Calculated properties

compound, symmetry, theory, result
cubic OsPb2O6, "Fm-3m, no. 225", r2SCAN, volume of the conventional unit cell 496.1 Å³; number of formula units Z 4; volume per atom 13.78 Å³
W3Sn, Pm-3n, PBEsol, volume of the conventional unit cell 131.8 Å³; number of formula units Z 2; volume per atom 16.48 Å³
trigonal VTaCN, "P3m1, no. 156", PET-OMat-S (machine-learned potential), volume of the conventional unit cell (4 atoms) 40.47 Å³
tetragonal VTiO4, "I-4m2, no. 119", SevenNet-0 (machine-learned potential), volume of the conventional unit cell 139.1 Å³; number of atoms in the cell 12
SnCdO2, Aem2, rev-vdW-DF2, volume of the conventional unit cell 259.7 Å³; number of formula units Z 4
orthorhombic Al8Rh2Co, "Immm, no. 71", r2SCAN, volume of the conventional unit cell (Z = 2) 317.5 Å³
YAl3C3, R3m, r²SCANh, volume of the conventional unit cell (hexagonal axes) 786.9 Å³; number of atoms in the cell 63; volume per atom 12.49 Å³
trigonal SnGe3, "P3m1, no. 156", GFN1-xTB (tight binding), volume of the conventional unit cell 104.6 Å³; number of formula units Z 1; volume per atom 26.14 Å³
trigonal PtCo2Fe3, "P-3m1, no. 164", PBEsol, volume of the conventional unit cell 72.23 Å³; number of atoms in the cell 6
Ba3SrCo4O12, Pmm2, r²SCAN+U, volume of the conventional unit cell 258.6 Å³; number of formula units Z 1
monoclinic Ca2O2BrCl, "C2/m, no. 12", r²SCAN+D3(BJ), volume of the conventional unit cell 489.2 Å³; number of atoms in the cell 24; volume per atom 20.38 Å³
orthorhombic GaPd2, "Pnma, no. 62", PBE+D3, volume of the conventional unit cell (Z = 4) 173.3 Å³
triclinic Mn4Y3CaSrK3O16, "P-1, no. 2", r2SCAN, volume of the conventional unit cell 696.1 Å³; number of atoms in the cell 56
HfIBr, Pnma, r²SCAN+rVV10, volume of the conventional unit cell (12 atoms) 338.3 Å³
L11 PdAg, R-3m, HISS, "volume of the conventional unit cell (hexagonal axes, 6 atoms) 97.17 Å³; volume per atom 16.19 Å³"
tetragonal RhCoLiF6, "P42nm, no. 102", r²SCAN+U, volume of the conventional unit cell (Z = 2) 201.4 Å³
ErCl3, C2/m, r2SCAN, volume of the conventional unit cell 497.0 Å³; number of atoms in the cell 16
monoclinic Sn2Hg3Rb2F12, "C2/m, no. 12", r²SCAN+rVV10, volume of the conventional unit cell (Z = 2) 648.3 Å³
tetragonal IrCoTi2Li2Si2, "P-4m2, no. 115", r2SCAN, volume of the conventional unit cell 99.36 Å³; number of formula units Z 1
Ba2FeNiO6, P4/mmm, PET-OMat-S (machine-learned potential), volume of the conventional unit cell (Z = 1) 131.7 Å³; volume per atom 13.17 Å³
hexagonal Ru2Si, "P-62m, no. 189", MACE-MPA-0 (machine-learned potential), volume of the conventional unit cell (Z = 3) 117.3 Å³; volume per atom 13.03 Å³
rhombohedral PbSn2Si, "R3m, no. 160", r2SCAN, "volume of the conventional unit cell (hexagonal axes, 12 atoms) 392.5 Å³"
orthorhombic dicobalt silicide (Co2Si), "Pnma, no. 62", PBEsol, volume of the conventional unit cell 123.0 Å³; number of atoms in the cell 12; volume per atom 10.25 Å³
hexagonal diamond Si, P63/mmc, PW91, volume of the conventional unit cell 83.53 Å³; number of atoms in the cell 4